DFT results

Zr2CN (#123) | MACE-MPA-0 (machine-learned potential) | cell volume V: 50.31 Å³ | number of atoms in the cell: 4
BaSrTe2 (R3m) | PBEsol+D3(BJ) | cell volume V (hexagonal axes): 444.6 Å³ | number of atoms in the cell: 12 | volume per atom: 37.05 Å³
Ti4Nb4Ta4CoCu3 (#215) | r2SCAN | cell volume V (Z = 1): 256.2 Å³
HfTiSi (#189) | r2SCAN | cell volume V (9 atoms): 154.0 Å³
Cu8FeCo (#65) | r2SCAN | cell volume V (Z = 2): 229.6 Å³
Pd4Pt3In (#12) | r2SCAN | cell volume V (Z = 2): 248.8 Å³
SrH3BO4 (#9) | r2SCAN+rVV10 | cell volume V (Z = 4): 313.2 Å³ | volume per atom: 8.700 Å³
VAu4 (C2/m) | r2SCAN | cell volume V: 170.1 Å³ | number of formula units Z: 2
Rb2CrI4 (#64) | r2SCAN+rVV10 | cell volume V (Z = 4): 1156 Å³
SbGaO2Se (#99) | r2SCAN | cell volume V: 82.44 Å³ | number of formula units Z: 1
Hf2InB2 (#187) | r2SCAN | cell volume V: 73.70 Å³ | number of atoms in the cell: 5
Zn2SeTe (#166) | PBEsol | cell volume V (hexagonal axes): 244.6 Å³ | number of formula units Z: 3
Pb3SnTi2O9 (#25) | LDA | cell volume V: 188.2 Å³ | number of atoms in the cell: 15
La3SbO3 (#12) | HSE06 | cell volume V: 617.7 Å³ | number of atoms in the cell: 28
Co5Al4Ge (#123) | r2SCAN | cell volume V: 115.0 Å³ | number of atoms in the cell: 10
Co5Ir4 (#139) | r2SCAN | cell volume V (18 atoms): 226.4 Å³ | volume per atom: 12.58 Å³
InGa2BAs4 (#160) | PBEsol | cell volume V (hexagonal axes): 519.9 Å³ | number of formula units Z: 3
GeSi2O6 (#21) | r2SCAN+D3(BJ) | cell volume V: 259.2 Å³ | number of formula units Z: 2
TiCl4 (#14) | vdW-DF2 | cell volume V: 622.0 Å³ | number of atoms in the cell: 20 | volume per atom: 31.10 Å³
half-Heusler VRuSb | r2SCAN | cell volume V: 216.8 Å³ | number of atoms in the cell: 12
alpha-GdC2 | BEEF-vdW | cell volume V: 89.58 Å³ | number of formula units Z: 2 | volume per atom: 14.93 Å³
La4SbP3 (#221) | PBE | cell volume V: 238.4 Å³ | number of formula units Z: 1
Hf3ZrO8 (Amm2) | SevenNet-0 (machine-learned potential) | cell volume V: 273.2 Å³ | number of atoms in the cell: 24 | volume per atom: 11.39 Å³
Ba4MgZr3O11 (#38) | r2SCAN | cell volume V (38 atoms): 596.6 Å³
MgSe (#223) | r2SCAN+rVV10 | cell volume V (Z = 6): 385.9 Å³
KAlO2 (P63/mmc) | SevenNet-l3i5 (machine-learned potential) | cell volume V (Z = 2): 92.39 Å³
NbCrPt14 (#2) | MACE-MPA-0 (machine-learned potential) | cell volume V: 249.9 Å³ | number of formula units Z: 1 | volume per atom: 15.62 Å³
Rh2PtAl (#123) | r2SCAN | cell volume V (Z = 1): 56.08 Å³
TaTiCo6 (Pmm2) | r2SCAN (remark: doubtful) | cell volume V: 96.55 Å³ | number of atoms in the cell: 8
Ba2Au6SnSi (#166) | r2SCAN | cell volume V (hexagonal axes): 752.7 Å³ | number of formula units Z: 3 | volume per atom: 25.09 Å³
HfSnGe2O8 (#82) | MACE-MPA-0 (machine-learned potential) | cell volume V (24 atoms): 255.3 Å³
BiSb3SeTe5 (#8) | MACE-MPA-0+D3(BJ) (machine-learned potential) | cell volume V (Z = 2): 607.3 Å³